DFT results

compound & symmetry & system & method & remark & result \\
\hline
tetragonal Ba$_2$ZrTiN$_4$ & P4mm, no. 99 & - & r2SCAN+SOC & The undoped crystal's own electrons and holes change the coefficient by 10 μV/K or more up to 10¹⁸ per cm³ at 900 K, and the second set's often at heavier doping and lower temperature too. Those values hang on the gap, and on giving electrons and holes the same relaxation time. r2SCAN usually makes a gap too narrow. HSE06 gives these bands a gap of 1.86 eV & thermopower S (undoped, T = 600 K) -406 uV/K; thermopower S (undoped, T = 900 K) -260 uV/K \\
tetragonal Ru$_4$RhGa$_5$ & P4/mmm, no. 123 & - & r²SCAN & - & first-neighbor distance r(Ru–Ga) 2.57 Å; first-neighbor distance r(Rh–Ga) 2.62 Å \\
Sc3PdAl3Sn2 & P-62m & - & r²SCAN & - & mean Bader effective charge Q$_B$ of Sc 1.48 e; mean Bader effective charge Q$_B$ of Pd -3.21 e; mean Bader effective charge Q$_B$ of Al 1.07 e; mean Bader effective charge Q$_B$ of Sn -2.22 e \\
orthorhombic AgCuS & Pnma, no. 62 & hole transport & r2SCAN+SOC & The undoped crystal's own electrons and holes change the coefficient by 10 μV/K or more up to 10¹⁸ per cm³ at 600 K and up to 10¹⁹ at 900 K, and the second set's often at heavier doping and lower temperature too. Those values, of which some even have their sign reversed, hang on the gap, and on giving electrons and holes the same relaxation time. r2SCAN usually makes a gap too narrow & peak τ-scaled power factor σS²/τ at 300 K under the constraint abs(S) ≥ 100 μV K⁻¹ 8.8 ×10¹⁰ W/(m K² s) \\
cubic BaAuAl & P2$_1$3, no. 198 & - & r²SCAN & - & barium electric field gradient (V$_{zz}$) -3.58 ×10²¹ V/m²; asymmetry parameter of the electric field gradient at Ba 0.00; absolute value of eQV_zz/h at the barium nucleus 20.4 MHz; position of the highest-frequency peak in the barium NQR spectrum 10.2 MHz; aluminum electric field gradient (V$_{zz}$) 3.50 ×10²¹ V/m²; asymmetry parameter of the electric field gradient at Al 0.00 \\
cubic Rb$_2$InCrBr$_6$ & Fm$\bar{3}$m, no. 225 & - & r2SCAN+U+rVV10 & - & average electron effective mass 1.40 m_e \\
orthorhombic Ba$_3$SrPo$_4$ & Cmmm, no. 65 & - & r2SCAN+rVV10 & - & first-neighbor distance r(Sr–Po) 3.48 Å; first-neighbor distance r(Ba–Po) 3.53 Å \\
monoclinic C$_{24}$H$_{18}$Cu$_2$I$_2$N$_4$O$_3$ & C2, no. 5 & - & HSE & - & computed band gap 2.38 eV \\
monoclinic CuAsO$_4$ & C2/m, no. 12 & F$_\text{O}$ defect, Wyckoff 4i, x = 0.15, y = 0, z = 0.59, at equilibrium with the decomposition phases & r2SCAN+rVV10 with HSE06 band edges & further charges may be stable & defect formation energy of the +1 charge state for E$_F$ at the valence band edge -1.23 eV \\
hexagonal BaGa$_3$ & P6$_3$/mmc, no. 194 & - & r²SCAN & - & unscreened free-carrier plasma energy ħω_p 4.19 eV; smallest principal Drude plasma energy ħω_p 2.39 eV; ħω of the lowest plasmon 10.87 eV; −ε$_1$/ε$_2$ at 633 nm 0.18; solar energy absorption of an opaque layer 44 % \\
tetragonal SrTa$_2$Nb$_2$O$_6$ & P4/mmm, no. 123 & - & r²SCAN & - & ΔE$_f$ -2.66 eV atom⁻¹ \\
In2AlSb3 & I-4m2 & - & HSE06+SOC & - & σ$_a$/τ (undoped, 600 K) 0.0023 ×10¹⁸ per Ω m s; σ$_a$/τ (undoped, 900 K) 0.044 ×10¹⁸ per Ω m s; relaxation-time-normalized electrical conductivity of the undoped crystal parallel to the c axis at 600 K 0.0019 ×10¹⁸ per Ω m s; relaxation-time-normalized electrical conductivity of the undoped crystal parallel to the c axis at 900 K 0.036 ×10¹⁸ per Ω m s \\
cubic Cs$_2$VBr$_6$ & Fm$\bar{3}$m, no. 225 & Te$_\text{Br}$ defect, 1 out of 24 & HSEsol & - & net spin magnetic moment per cell 3 μ_B; largest local spin magnetic moment μ$_{spin}$ 1.769 μ_B \\
amorphous Zn46Mg28Hf21In5 oxide & - & - & r2SCAN+rVV10 & a learned potential made the glass & mass density 6.055 g/cm^3; elastic modulus 106.418 GPa; cation coordination number (mean) 4.836; average bond distance 2.036 Å; formation energy per atom -2.471 eV atom⁻¹ \\
h-BN & - & nearest-neighbor B$_\text{N}$–Mg$_\text{B}$ pair & PBE0 & B_N(+1) may not be converged & pair binding energy (isolated defects minus complex) for B$_\text{N}$ (q = +1) + Mg$_\text{B}$ (q = +1) ⇌ (B$_\text{N}$–Mg$_\text{B}$) (q = +2) 6.51 eV \\
non-crystalline 37Al$_2$O$_3$·63SiO$_2$ & - & - & r2SCAN+rVV10 & a learned potential made the glass; this method failed its lab check; its conductivities tend to be low & k$_{AF}$ (T = 100 K) 0.478 W/(m K); k$_{AF}$ (T = 150 K) 0.696 W/(m K); k$_{AF}$ (T = 200 K) 0.854 W/(m K); k$_{AF}$ (T = 250 K) 0.971 W/(m K); k$_{AF}$ (T = 400 K) 1.17 W/(m K); k$_{AF}$ (T = 500 K) 1.24 W/(m K) \\
rhombohedral GeAs$_2$Se$_4$ & R$\bar{3}$m, no. 166 & Cu$_\text{Ge}$ defect & the study of a defect (r2SCAN+rVV10, against HSE06's band edges) & - & defect formation enthalpy at mid-gap E$_F$ under the growth conditions most favourable to the defect -0.49 eV; E$_{form}$ (lowest-energy defect site, midgap E$_F$, growth conditions favouring the defect) -0.49 eV \\
orthorhombic NbGe & Pnma, no. 62 & (210) facet & r²SCAN & - & E$_{surf}$ 0.74 J/m² \\
Fm-3m Au(111) on Pnnm FeAs2(010) & - & - & r2SCAN+rVV10 with HSE06 band edges & this method failed a lab check: a barrier's change between two metals on one substrate & electron injection barrier 0.402 eV; hole injection barrier 0.921 eV \\
P63mc CdS(10-10) on P-3m1 CaMg2As2(10-11) & - & - & r2SCAN+rVV10 with HSE06 band edges & - & E$_v$(film) - E$_v$(substrate) -1.07 eV; E$_c$(film) - E$_c$(substrate) -0.72 eV \\
tetragonal Ag$_2$BeSnS$_4$ & I$\bar{4}$, no. 82 & V$_\text{Ag}$ defect, Wyck. 2a, frac. coords. 0 0 0 & DD-RSH-CAM & further charges may be stable & (+/−) charge transition level above the VBM 0.18 eV; (+/−) charge transition level below the CBM 2.34 eV \\
triclinic C$_{12}$H$_8$CuIN$_4$ & P$\bar{1}$, no. 2 & - & r2SCAN+rVV10 & - & convex hull distance ΔE$_{hull}$ 280 meV per atom; cohesive energy E$_c$ 5.15 eV atom⁻¹; ρ 2.15 g/cm^3; formation energy per atom including spin-orbit coupling 0.082 eV atom⁻¹ \\
LaNiBi & P63/mmc & - & PBEsol+DMFT & - & computed band gap 0.00 eV \\
Nb2Mo5Co & Pmmm & - & HISS & - & volume 15.5 A^3/atom \\
orthorhombic Ba$_2$SnGe & Amm2, no. 38 & ε$_{biax}$ = +2.25% in the (001) plane, all other strains zero & r²SCAN & without LO-TO splitting & highest-frequency Γ mode without LO–TO splitting 153 1/cm \\
monoclinic Ba$_2$YIn$_2$Bi$_4$ & C2/m, no. 12 & - & r2SCAN+rVV10 & - & resistivity–mean free path product along the worst axis 83.1 ×10⁻¹⁶ Ω m² \\
orthorhombic Zr$_5$N$_6$ & Cmcm, no. 63 & - & r²SCAN & - & ρ 6.65 g/cm^3; energy above the lowest-energy combination of other phases 18 meV per atom; cohesive energy E$_c$ 7.04 eV atom⁻¹; DOS at E$_F$ 0.24 per eV per atom \\
rhombohedral Na$_4$LaCe$_3$S$_8$ & R$\bar{3}$m, no. 166 & - & r2SCAN shifted to the HSE06 gap & - & long-wavelength limit of the optical refractive index n$_∞$ 2.06; clamped-ion dielectric permittivity ε(∞) 4.25; index of refraction n for 589 nm light 2.12; double refraction at long wavelengths 0.111; 589 nm birefringence 0.128; ν$_d$ 22 \\
monoclinic Sc$_3$Co$_2$Ge$_4$ & C2/m, no. 12 & - & r²SCAN & - & logarithmic volume derivative of the magnetic moment 2.87; bulk modulus of elasticity 109 GPa \\
monoclinic C$_{10}$H$_{18}$F$_6$N$_4$Si & P2$_1$/c, no. 14 & - & r2SCAN+rVV10 & - & average electron effective mass 7.80 m_e \\
cubic NaBa$_2$O$_6$At & Fm$\bar{3}$m, no. 225 & - & HSE & - & longitudinal sound velocity v$_l$ (polycrystalline) 4.629 km s⁻¹; aggregate shear-wave velocity V$_S$ 2.699 km s⁻¹; Debye temperature derived from elastic moduli 358.9 K \\
triclinic InGa$_3$Se$_4$I$_4$ & P1, no. 1 & - & r2SCAN+D3(BJ) & - & volume 32.9 A^3/atom \\